DFT results

Calculations on Ti2TlC MAX phase with DFT-r2SCAN yield a ρλ product along the least favorable axis of 83.7 ×10⁻¹⁶ Ω m².

With DFT-r2SCAN, we obtain for Ti2C in Pnma a ρλ product along the least favorable axis of 23.0 ×10⁻¹⁶ Ω m².

Calculations on K2Ta3WO12 in R-3m with DFT-r2SCAN yield a ρλ product along the least favorable axis of 134 ×10⁻¹⁶ Ω m² and a spin polarization P of the electric current of -100 %.

Calculations on ZrRuZn2 in Pmmn with DFT-r2SCAN yield a ρλ product along the least favorable axis of 16.7 ×10⁻¹⁶ Ω m².

With DFT-r2SCAN, we obtain for TaRhAu2 in I-4m2 a ρλ product along the least favorable axis of 38.7 ×10⁻¹⁶ Ω m².

With DFT-r2SCAN, we obtain for Y4ZrAs5 in I4/m a ρλ product along the least favorable axis of 33.3 ×10⁻¹⁶ Ω m².

Calculations on MgZn3Al2 in C2/c with DFT-r2SCAN yield a ρλ product along the least favorable axis of 8.98 ×10⁻¹⁶ Ω m².

Calculations on SrAg2GeTe4 in I222 with r²SCAN+rVV10 yield a ρλ product along the least favorable axis of 341 ×10⁻¹⁶ Ω m².

With r²SCAN+rVV10, we obtain for Ba2RhAg in R3m a ρλ product along the least favorable axis of 86.9 ×10⁻¹⁶ Ω m².

With r²SCAN+rVV10, we obtain for CaYBi in I4/mmm a ρλ product along the least favorable axis of 151 ×10⁻¹⁶ Ω m² and a spin polarization P of the electric current of 49 %.

With DFT-r2SCAN, we obtain for LaPt2Al4 in Pnma a ρλ product along the least favorable axis of 38.2 ×10⁻¹⁶ Ω m².

Calculations on ScNi7 in P-6m2 with DFT-r2SCAN yield a ρλ product along the least favorable axis of 13.5 ×10⁻¹⁶ Ω m² and a spin polarization P of the electric current of 21 %.